Computed values

ZrW$_{2}$MoN$_{2}$ (space group P4mm) was studied in DFT-PBEsol, where its cell volume equals 75.93 Å³ and its number of formula units Z equals 1.